BaPt(SeO$_3$)$_2$ [C2/m] by r2SCAN meta-GGA -> unit cell volume 344.8 Å³, number of formula units Z 2
TiAl [P-6m2] by PET-OMat-S (machine-learned potential) -> unit-cell volume (Z = 1) 33.24 Å³
SiGeC$_2$ [P$\bar{4}$m2] by r2SCAN meta-GGA -> cell volume V 88.80 Å³, number of formula units Z 2
ZrIrCuAl [F-43m] by PET-OMat-S (machine-learned potential) -> unit cell volume (16 atoms) 252.2 Å³
CsScHf3Zr8N16 [P-3m1] by r2SCAN meta-GGA -> volume of the conventional unit cell 535.3 Å³, number of atoms in the cell 29
Cu$_2$Al$_3$ [P$\bar{3}$m1] by PET-MAD-S 1.6 (machine-learned potential) -> conventional cell volume 72.94 Å³, number of atoms in the cell 5
Rh2Ir [Immm] by r2SCAN meta-GGA -> unit-cell volume 83.55 Å³, number of formula units Z 2, volume per atom 13.93 Å³
Sr$_3$Ga$_2$O$_6$ [P2$_1$] by r2SCAN meta-GGA -> unit cell volume 356.0 Å³, number of atoms in the cell 22
mercuric tungstate [I4$_1$/a] by r2SCAN meta-GGA -> volume of the unit cell (24 atoms) 316.2 Å³
Sr$_5$MnN$_5$ [C2/m] by r2SCAN meta-GGA -> unit cell volume 929.7 Å³, number of atoms in the cell 44, volume per atom 21.13 Å³
NaTlSe$_2$S [Cm] by HSEsol -> unit-cell volume 272.3 Å³, number of formula units Z 2, volume per atom 27.23 Å³
Ba$_2$CaSrNb$_2$O$_9$ [P$\bar{3}$m1] by r²SCAN+D3(BJ) -> unit-cell volume (15 atoms) 226.7 Å³, volume per atom 15.11 Å³
LiAg$_7$O$_4$ [R$\bar{3}$m] by r2SCAN meta-GGA -> volume of the conventional unit cell (hexagonal axes, 36 atoms) 616.4 Å³
ZrVC$_2$ [R$\bar{3}$m] by DFT (PBE) -> unit cell volume (hexagonal axes) 131.3 Å³, number of formula units Z 3, volume per atom 10.94 Å³
PtSi$_2$ [Fm$\bar{3}$m] by MACE-MPA-0 (machine-learned potential) -> conventional cell volume (Z = 4) 197.1 Å³
Au$_2$Ag$_8$InSb [C2/m] by HSE06 hybrid DFT -> unit cell volume 445.3 Å³, number of atoms in the cell 24
cubic vanadium(IV) carbide by rev-vdW-DF2 -> volume of the conventional unit cell 71.20 Å³, number of formula units Z 4
KEuFe$_4$As$_4$ [P4/mmm] by PBE+U -> unit cell volume 195.6 Å³, number of atoms in the cell 10
Ca$_2$NiRh [Immm] by HSE06 hybrid DFT -> unit cell volume (Z = 2) 158.3 Å³
Y$_5$SiS$_4$ [I4/m] by BLYP -> unit cell volume (20 atoms) 462.9 Å³
Na2Sb2Te3Se [Pm] by DFT-LDA -> volume of the unit cell 226.3 Å³, number of formula units Z 1
La$_2$SiO$_4$ [P$\bar{1}$] by r2SCAN meta-GGA -> unit cell volume (56 atoms) 918.4 Å³
NbCo2Al3 [P4/mmm] by OFR2 -> unit cell volume 77.22 Å³, number of atoms in the cell 6, volume per atom 12.87 Å³
LaYMg [C2/m] by r2SCAN meta-GGA -> unit cell volume (Z = 4) 379.4 Å³, volume per atom 31.62 Å³